We ran r²SCAN shifted to the HSE06 gap on Rb₂MgO₂ (space group Ibam) and found that its lowest photon energy with direct absorption coefficient α_dir ≥ 1 μm⁻¹ is 4.49 eV, its theoretical absorption onset relative to the band gap is 0.51 eV, its lowest photon energy with direct absorption coefficient α_dir ≥ 10 μm⁻¹ is 5.37 eV, its coefficient of direct absorption for 589 nm light is 0.00 per μm and its photovoltaic efficiency limit of a 0.5 μm film from direct optical transitions is 0.0 %.
When TbYSi₂O₇ (space group C2) is calculated with r²SCAN shifted to the HSE06 gap (remark: 4f levels left out), the lowest photon energy with direct absorption coefficient α_dir ≥ 1 μm⁻¹ is 7.23 eV, the theoretical absorption onset relative to the band gap is 0.69 eV, the lowest photon energy with direct absorption coefficient α_dir ≥ 10 μm⁻¹ is 7.63 eV, the coefficient of direct absorption for 589 nm light is 0.00 per μm and the photovoltaic efficiency limit of a 0.5 μm film from direct optical transitions is 0.0 %.
When KSrTaS4 (space group P21/m) is calculated with r²SCAN+rVV10 shifted to the HSE06 gap, the lowest photon energy with direct absorption coefficient α_dir ≥ 1 μm⁻¹ is 3.71 eV, the theoretical absorption onset relative to the band gap is 0.32 eV, the lowest photon energy with direct absorption coefficient α_dir ≥ 10 μm⁻¹ is 3.87 eV, the coefficient of direct absorption for 589 nm light is 0.00 per μm and the photovoltaic efficiency limit of a 0.5 μm film from direct optical transitions is 0.6 %.
When NaDy(SO₄)₂·H₂O (space group P3₁21) is calculated with r²SCAN shifted to the HSE06 gap (remark: 4f levels left out), the lowest photon energy with direct absorption coefficient α_dir ≥ 1 μm⁻¹ is 8.51 eV, the theoretical absorption onset relative to the band gap is 0.63 eV, the lowest photon energy with direct absorption coefficient α_dir ≥ 10 μm⁻¹ is 8.67 eV, the coefficient of direct absorption for 589 nm light is 0.00 per μm and the photovoltaic efficiency limit of a 0.5 μm film from direct optical transitions is 0.0 %.
We ran r²SCAN+rVV10 shifted to the HSE06 gap on Cs₃Pr₂TmS₆ (space group C2/m) (remark: 4f levels left out) and found that its lowest photon energy with direct absorption coefficient α_dir ≥ 1 μm⁻¹ is 3.43 eV, its theoretical absorption onset relative to the band gap is 0.44 eV, its lowest photon energy with direct absorption coefficient α_dir ≥ 10 μm⁻¹ is 3.59 eV, its coefficient of direct absorption for 589 nm light is 0.00 per μm and its photovoltaic efficiency limit of a 0.5 μm film from direct optical transitions is 1.5 %.
When C10H14S2 (space group C2/c) is calculated with r²SCAN+rVV10 shifted to the HSE06 gap, the lowest photon energy with direct absorption coefficient α_dir ≥ 1 μm⁻¹ is 4.63 eV, the theoretical absorption onset relative to the band gap is 0.45 eV, the lowest photon energy with direct absorption coefficient α_dir ≥ 10 μm⁻¹ is 5.02 eV, the coefficient of direct absorption for 589 nm light is 0.00 per μm and the photovoltaic efficiency limit of a 0.5 μm film from direct optical transitions is 0.0 %.
When Tl₂PbMo₂O₈ (space group R3̄m) is calculated with r²SCAN shifted to the HSE06 gap + spin-orbit coupling, the lowest photon energy with direct absorption coefficient α_dir ≥ 1 μm⁻¹ is 3.95 eV, the theoretical absorption onset relative to the band gap is 0.02 eV, the lowest photon energy with direct absorption coefficient α_dir ≥ 10 μm⁻¹ is 4.37 eV, the coefficient of direct absorption for 589 nm light is 0.00 per μm and the photovoltaic efficiency limit of a 0.5 μm film from direct optical transitions is 0.0 %.
When SrFeAlO4 (space group I-4) is calculated with r²SCAN+U shifted to the HSE06 gap, the lowest photon energy with direct absorption coefficient α_dir ≥ 1 μm⁻¹ is 4.35 eV, the theoretical absorption onset relative to the band gap is 0.01 eV, the lowest photon energy with direct absorption coefficient α_dir ≥ 10 μm⁻¹ is 5.20 eV, the coefficient of direct absorption for 589 nm light is 0.00 per μm and the photovoltaic efficiency limit of a 0.5 μm film from direct optical transitions is 0.0 %.
We ran r²SCAN shifted to the HSE06 gap + spin-orbit coupling on Rb3Ac2BiS6 (space group C2/m) and found that its lowest photon energy with direct absorption coefficient α_dir ≥ 1 μm⁻¹ is 3.20 eV, its theoretical absorption onset relative to the band gap is 0.02 eV, its lowest photon energy with direct absorption coefficient α_dir ≥ 10 μm⁻¹ is 3.20 eV, its coefficient of direct absorption for 589 nm light is 0.00 per μm and its photovoltaic efficiency limit of a 0.5 μm film from direct optical transitions is 2.8 %.
When scandium niobate (space group C2/c) is calculated with r²SCAN shifted to the HSE06 gap, the lowest photon energy with direct absorption coefficient α_dir ≥ 1 μm⁻¹ is 5.17 eV, the theoretical absorption onset relative to the band gap is 0.25 eV, the lowest photon energy with direct absorption coefficient α_dir ≥ 10 μm⁻¹ is 5.38 eV, the coefficient of direct absorption for 589 nm light is 0.00 per μm and the photovoltaic efficiency limit of a 0.5 μm film from direct optical transitions is 0.0 %.
When Mg10Si3O14F4 (space group Pnnm) is calculated with r²SCAN shifted to the HSE06 gap, the lowest photon energy with direct absorption coefficient α_dir ≥ 1 μm⁻¹ is 7.23 eV, the theoretical absorption onset relative to the band gap is 0.27 eV, the lowest photon energy with direct absorption coefficient α_dir ≥ 10 μm⁻¹ is 8.24 eV, the coefficient of direct absorption for 589 nm light is 0.00 per μm and the photovoltaic efficiency limit of a 0.5 μm film from direct optical transitions is 0.0 %.
When YbClF (space group P4/nmm) is calculated with r²SCAN shifted to the HSE06 gap, the lowest photon energy with direct absorption coefficient α_dir ≥ 1 μm⁻¹ is 3.30 eV, the theoretical absorption onset relative to the band gap is 0.07 eV, the lowest photon energy with direct absorption coefficient α_dir ≥ 10 μm⁻¹ is 4.61 eV, the coefficient of direct absorption for 589 nm light is 0.00 per μm and the photovoltaic efficiency limit of a 0.5 μm film from direct optical transitions is 2.2 %.
When Cs₂SiB₄S₉ (space group C2) is calculated with r²SCAN+rVV10 shifted to the HSE06 gap, the lowest photon energy with direct absorption coefficient α_dir ≥ 1 μm⁻¹ is 3.56 eV, the theoretical absorption onset relative to the band gap is 0.22 eV, the lowest photon energy with direct absorption coefficient α_dir ≥ 10 μm⁻¹ is 4.41 eV, the coefficient of direct absorption for 589 nm light is 0.00 per μm and the photovoltaic efficiency limit of a 0.5 μm film from direct optical transitions is 0.9 %.
We ran r²SCAN shifted to the HSE06 gap on NaPdInF₆ (space group P3̄1c) and found that its lowest photon energy with direct absorption coefficient α_dir ≥ 1 μm⁻¹ is 4.75 eV, its theoretical absorption onset relative to the band gap is 0.52 eV, its lowest photon energy with direct absorption coefficient α_dir ≥ 10 μm⁻¹ is 6.66 eV, its coefficient of direct absorption for 589 nm light is 0.00 per μm and its photovoltaic efficiency limit of a 0.5 μm film from direct optical transitions is 0.0 %.
We ran r²SCAN+rVV10 shifted to the HSE06 gap on C₁₂H₆F₂N₂O₄Zn (space group Fdd2) and found that its lowest photon energy with direct absorption coefficient α_dir ≥ 1 μm⁻¹ is 4.76 eV, its theoretical absorption onset relative to the band gap is 0.15 eV, its lowest photon energy with direct absorption coefficient α_dir ≥ 10 μm⁻¹ is 5.50 eV, its coefficient of direct absorption for 589 nm light is 0.00 per μm and its photovoltaic efficiency limit of a 0.5 μm film from direct optical transitions is 0.0 %.
When Mg₂Pt₃O₈ (space group R3̄m) is calculated with r²SCAN shifted to the HSE06 gap, the lowest photon energy with direct absorption coefficient α_dir ≥ 1 μm⁻¹ is 3.57 eV, the theoretical absorption onset relative to the band gap is 0.06 eV, the lowest photon energy with direct absorption coefficient α_dir ≥ 10 μm⁻¹ is 3.86 eV, the coefficient of direct absorption for 589 nm light is 0.00 per μm and the photovoltaic efficiency limit of a 0.5 μm film from direct optical transitions is 1.0 %.
We ran r²SCAN+rVV10 shifted to the HSE06 gap on PaBr₂Cl₂ (space group Cmmm) and found that its lowest photon energy with direct absorption coefficient α_dir ≥ 1 μm⁻¹ is 2.95 eV, its theoretical absorption onset relative to the band gap is 0.18 eV, its lowest photon energy with direct absorption coefficient α_dir ≥ 10 μm⁻¹ is 3.35 eV, its coefficient of direct absorption for 589 nm light is 0.00 per μm and its photovoltaic efficiency limit of a 0.5 μm film from direct optical transitions is 4.8 %.
When Na6(PO4)2·H2O (space group C2/c) is calculated with r²SCAN shifted to the HSE06 gap, the lowest photon energy with direct absorption coefficient α_dir ≥ 1 μm⁻¹ is 7.49 eV, the theoretical absorption onset relative to the band gap is 1.03 eV, the lowest photon energy with direct absorption coefficient α_dir ≥ 10 μm⁻¹ is 8.05 eV, the coefficient of direct absorption for 589 nm light is 0.00 per μm and the photovoltaic efficiency limit of a 0.5 μm film from direct optical transitions is 0.0 %.
We ran r²SCAN+rVV10 shifted to the HSE06 gap on La₂HgS₄ (space group C2/m) and found that its lowest photon energy with direct absorption coefficient α_dir ≥ 1 μm⁻¹ is 3.30 eV, its theoretical absorption onset relative to the band gap is 0.22 eV, its lowest photon energy with direct absorption coefficient α_dir ≥ 10 μm⁻¹ is 3.72 eV, its coefficient of direct absorption for 589 nm light is 0.00 per μm and its photovoltaic efficiency limit of a 0.5 μm film from direct optical transitions is 2.4 %.
When Na₂CuV₂O₄F₆·2H₂O (space group P2₁/c) is calculated with r²SCAN shifted to the HSE06 gap, the lowest photon energy with direct absorption coefficient α_dir ≥ 1 μm⁻¹ is 4.09 eV, the theoretical absorption onset relative to the band gap is 0.09 eV, the lowest photon energy with direct absorption coefficient α_dir ≥ 10 μm⁻¹ is 5.49 eV, the coefficient of direct absorption for 589 nm light is 0.00 per μm and the photovoltaic efficiency limit of a 0.5 μm film from direct optical transitions is 0.0 %.
We ran r²SCAN+rVV10 shifted to the HSE06 gap on YbBr2 (space group Pbcn) and found that its lowest photon energy with direct absorption coefficient α_dir ≥ 1 μm⁻¹ is 3.44 eV, its theoretical absorption onset relative to the band gap is 0.25 eV, its lowest photon energy with direct absorption coefficient α_dir ≥ 10 μm⁻¹ is 3.81 eV, its coefficient of direct absorption for 589 nm light is 0.00 per μm and its photovoltaic efficiency limit of a 0.5 μm film from direct optical transitions is 1.9 %.
When EuY₂TaO₇ (space group Cmcm) is calculated with r²SCAN shifted to the HSE06 gap, the lowest photon energy with direct absorption coefficient α_dir ≥ 1 μm⁻¹ is 3.42 eV, the theoretical absorption onset relative to the band gap is 0.27 eV, the lowest photon energy with direct absorption coefficient α_dir ≥ 10 μm⁻¹ is 4.43 eV, the coefficient of direct absorption for 589 nm light is 0.00 per μm and the photovoltaic efficiency limit of a 0.5 μm film from direct optical transitions is 1.6 %.
When Pb4Zr3TiO12 (space group Pm) is calculated with r²SCAN shifted to the HSE06 gap, the lowest photon energy with direct absorption coefficient α_dir ≥ 1 μm⁻¹ is 4.07 eV, the theoretical absorption onset relative to the band gap is 0.14 eV, the lowest photon energy with direct absorption coefficient α_dir ≥ 10 μm⁻¹ is 4.51 eV, the coefficient of direct absorption for 589 nm light is 0.00 per μm and the photovoltaic efficiency limit of a 0.5 μm film from direct optical transitions is 0.0 %.
When Sr₂CoF₆ (space group P2₁/c) is calculated with r²SCAN+U shifted to the HSE06 gap, the lowest photon energy with direct absorption coefficient α_dir ≥ 1 μm⁻¹ is 7.58 eV, the theoretical absorption onset relative to the band gap is 2.52 eV, the lowest photon energy with direct absorption coefficient α_dir ≥ 10 μm⁻¹ is 8.98 eV, the coefficient of direct absorption for 589 nm light is 0.00 per μm and the photovoltaic efficiency limit of a 0.5 μm film from direct optical transitions is 0.0 %.